Al2CuPt2CoTi2 (P-4m2, tetragonal)
functional: r2SCAN + SOC
orbital moment per Ti atom (M ∥ a): 0.010 Bohr magnetons

potassium manganese vanadium bromide (KMnVBr6) (C2/c, monoclinic)
functional: r2SCAN + SOC
m_orb(V) for M ∥ b: -0.027 Bohr magnetons

tantalum chromium phosphide (TaCrP) (Pnma, orthorhombic)
functional: r2SCAN + SOC
m_orb(Ta) for M ∥ b: -0.007 Bohr magnetons
orbital moment per Ta atom (M ∥ a): -0.004 Bohr magnetons

K2CuF4 (Cmce)
functional: r2SCAN + SOC
orbital moment per Cu atom (M ∥ a): 0.037 Bohr magnetons
orbital contribution to the Cu magnetic moment with spins oriented along the c axis: 0.061 Bohr magnetons